| formula | space group | functional | result |
|---|---|---|---|
| La₂PtGe₃ | Fmmm | DFT-r2SCAN | interband imaginary permittivity ε″ at 3 eV 14; interband imaginary permittivity ε″ at 5 eV 10 |
| Pd3TiSe4 | P-43m | r²SCAN+rVV10 | interband imaginary permittivity ε″ at 0.5 eV 69; interband imaginary permittivity ε″ at 0.75 eV 22; interband imaginary permittivity ε″ at 1 eV 14; interband imaginary permittivity ε″ at 1.25 eV 18; interband imaginary permittivity ε″ at 1.5 eV 13; interband imaginary permittivity ε″ at 2 eV 2.7 |
| Zr₂GaN | P6₃/mmc | DFT-r2SCAN | interband imaginary permittivity ε″ at 0.5 eV 24; interband imaginary permittivity ε″ at 0.75 eV 25; interband imaginary permittivity ε″ at 1 eV 29; interband imaginary permittivity ε″ at 1.25 eV 28; interband imaginary permittivity ε″ at 1.5 eV 22; interband imaginary permittivity ε″ at 2 eV 22 |
| SrPdSn₄ | Cmcm | DFT-r2SCAN | interband imaginary permittivity ε″ at 0.5 eV 110; interband imaginary permittivity ε″ at 0.75 eV 67; interband imaginary permittivity ε″ at 1 eV 43; interband imaginary permittivity ε″ at 1.25 eV 34; interband imaginary permittivity ε″ at 1.5 eV 33; interband imaginary permittivity ε″ at 2 eV 20 |
| Hf₄Te₅S | C2/m | r²SCAN+rVV10 | interband imaginary permittivity ε″ at 3 eV 8.6; interband imaginary permittivity ε″ at 5 eV 9.4 |
| La6AsP5 | C2/m | r²SCAN+rVV10 | interband imaginary permittivity ε″ at 0.5 eV 11; interband imaginary permittivity ε″ at 0.75 eV 10; interband imaginary permittivity ε″ at 1 eV 9.2; interband imaginary permittivity ε″ at 1.25 eV 8.4; interband imaginary permittivity ε″ at 1.5 eV 8.0; interband imaginary permittivity ε″ at 2 eV 8.2 |
| Pr₃Pt₃Sb₄ | I4̄3d | DFT-r2SCAN | interband imaginary permittivity ε″ at 0.5 eV 95; interband imaginary permittivity ε″ at 0.75 eV 23; interband imaginary permittivity ε″ at 1 eV 14; interband imaginary permittivity ε″ at 1.25 eV 9.9; interband imaginary permittivity ε″ at 1.5 eV 7.1; interband imaginary permittivity ε″ at 2 eV 10 |
| Hf₂TiAg | P4/mmm | DFT-r2SCAN | interband imaginary permittivity ε″ at 3 eV 12; interband imaginary permittivity ε″ at 5 eV 7.0 |